{"formula": "orthorhombic Ta₃Nb₅W₆", "sg": "Amm2, orthorhombic", "xc": "r2SCAN", "cell volume V [Å³]": 476.1, "number of atoms in the cell": 28, "volume per atom [Å³]": 17.00}
{"formula": "KLuO2", "sg": "R-3m", "xc": "PBEsol", "unit cell volume (hexagonal axes, Z = 3) [Å³]": 180.8}
{"formula": "rhombohedral NaGeCl₃", "sg": "R3c, rhombohedral", "xc": "PBEsol", "unit cell volume (hexagonal axes) [Å³]": 814.7, "number of atoms in the cell": 30}
{"formula": "Na2Mn2CrS6", "sg": "C2/m", "xc": "r2SCAN", "unit cell volume (Z = 2) [Å³]": 425.7}
{"formula": "monoclinic CuTh₂Te₆", "sg": "Pm, monoclinic", "xc": "r2SCAN+rVV10", "cell volume (Z = 1) [Å³]": 280.3}
{"formula": "rhombohedral Mn₂Co₄GaP", "sg": "R3̄m, rhombohedral", "xc": "r2SCAN", "cell volume V (hexagonal axes) [Å³]": 265.9, "number of formula units Z": 3}
{"formula": "tetragonal Rb₂ZnSiS₄", "sg": "I4̄, tetragonal", "xc": "r2SCAN+rVV10", "cell volume V [Å³]": 404.5, "number of atoms in the cell": 16}
{"formula": "monoclinic ZnPt₂Si₂", "sg": "C2/m, monoclinic", "xc": "r2SCAN+SOC", "volume of the unit cell (Z = 2) [Å³]": 160.1}
{"formula": "Cs2Sr2PAs", "sg": "P4mm", "xc": "PBEsol", "unit cell volume [Å³]": 232.3, "number of formula units Z": 1}
{"formula": "V10Mo", "sg": "C2/m", "xc": "MACE-MPA-0 (machine-learned potential)", "cell volume (Z = 2) [Å³]": 297.3, "volume per atom [Å³]": 13.52}
{"formula": "monoclinic Hf₂ZrS₂Se₄", "sg": "Cm, monoclinic", "xc": "r2SCAN+D3(BJ)", "unit cell volume [Å³]": 437.7, "number of formula units Z": 2, "volume per atom [Å³]": 24.31}
{"formula": "rhombohedral SrAg₂Al", "sg": "R3̄m, rhombohedral", "xc": "PET-MAD-S 1.6 (machine-learned potential)", "unit cell volume (hexagonal axes, Z = 3) [Å³]": 296.5}
{"formula": "CsSb2Br7", "sg": "I4/mmm", "xc": "r2SCAN+rVV10", "unit cell volume [Å³]": 687.6, "number of formula units Z": 2, "volume per atom [Å³]": 34.38}
{"formula": "monoclinic K₂PbBr₄", "sg": "C2/m, monoclinic", "xc": "PBEsol", "volume of the unit cell [Å³]": 490.2, "number of formula units Z": 2}
{"formula": "orthorhombic Cd₂Mg₂STe₂Se", "sg": "Amm2, orthorhombic", "xc": "rSCAN", "volume of the unit cell [Å³]": 476.6, "number of formula units Z": 2}
{"formula": "hexagonal Hf₃ZrTi₂N₆", "sg": "P6̄m2, hexagonal", "xc": "MACE-MPA-0 (machine-learned potential)", "cell volume (12 atoms) [Å³]": 132.7, "volume per atom [Å³]": 11.06}
{"formula": "tetragonal HfBi₂", "sg": "P4/nmm, tetragonal", "xc": "PBEsol", "volume of the unit cell [Å³]": 158.0, "number of formula units Z": 2, "volume per atom [Å³]": 26.33}
{"formula": "orthorhombic Ti₆CuRu₂Zn₃", "sg": "Cmmm, orthorhombic", "xc": "PBEsol", "cell volume (24 atoms) [Å³]": 348.5}
{"formula": "tetragonal CsRbBa₂P₂", "sg": "P4̄m2, tetragonal", "xc": "HSE06", "cell volume [Å³]": 242.8, "number of formula units Z": 1}
{"formula": "trigonal RbNaAsH", "sg": "P3m1, trigonal", "xc": "r2SCAN+rVV10", "unit cell volume [Å³]": 103.6, "number of formula units Z": 1, "volume per atom [Å³]": 25.90}
{"formula": "3C-SiC", "sg": "F-43m", "xc": "WC", "unit cell volume [Å³]": 84.07, "number of atoms in the cell": 8}
{"formula": "orthorhombic AlInGa₂As₃Sb", "sg": "Amm2, orthorhombic", "xc": "HISS+SOC", "volume of the unit cell [Å³]": 404.8, "number of formula units Z": 2}
{"formula": "hcp Co", "sg": "P63/mmc", "xc": "r2SCAN", "volume of the unit cell (2 atoms) [Å³]": 21.28}
{"formula": "orthorhombic Ge₂ON₂", "sg": "Pmma, orthorhombic", "xc": "r2SCAN", "unit cell volume [Å³]": 141.9, "number of formula units Z": 2, "volume per atom [Å³]": 14.19}
{"formula": "C15 HfZn₂", "sg": "Fd3̄m, cubic", "xc": "PBEsol", "volume of the conventional unit cell [Å³]": 378.2, "number of formula units Z": 8}
{"formula": "orthorhombic YMg₂In₃", "sg": "Immm, orthorhombic", "xc": "r2SCAN", "conventional cell volume [Å³]": 608.6, "number of atoms in the cell": 24}
{"formula": "Cd4HgSe2Te3", "sg": "R3m", "xc": "Stillinger-Weber (force field)", "cell volume V (hexagonal axes) [Å³]": 940.3, "number of atoms in the cell": 30}
{"formula": "orthorhombic ZnAlRhO₄", "sg": "Imma, orthorhombic", "xc": "r2SCAN", "unit cell volume [Å³]": 285.6, "number of formula units Z": 4}
{"formula": "B2 IrAl", "sg": "Pm3̄m, cubic", "xc": "optB88-vdW", "conventional cell volume (2 atoms) [Å³]": 27.44}
{"formula": "tetragonal Fe₆AlGe", "sg": "P4/mmm, tetragonal", "xc": "r2SCAN+rVV10", "unit cell volume [Å³]": 96.19, "number of atoms in the cell": 8}
{"formula": "monoclinic Ba₂SiO₄", "sg": "P2₁/m, monoclinic", "xc": "MACE-MPA-0+D3(BJ) (machine-learned potential)", "unit-cell volume [Å³]": 247.6, "number of atoms in the cell": 14}
{"formula": "trigonal Hf₂Pb₂B", "sg": "P3̄m1, trigonal", "xc": "r2SCAN", "cell volume V [Å³]": 109.1, "number of formula units Z": 1}